Computed values

compound	symmetry	method	result
Bi4Se4IBr3	Pm	PET-OMAD-S (machine-learned potential)	cell volume V 368.3 Å³; number of formula units Z 1
orthorhombic LaAuAl	Imm2	PBEsol	cell volume 272.9 Å³; number of atoms in the cell 12
cubic TaSTe	F-43m	PBE	unit cell volume 1202 Å³; number of atoms in the cell 48
MoSiO5	C2/c	HSE06	conventional cell volume 352.2 Å³; number of formula units Z 4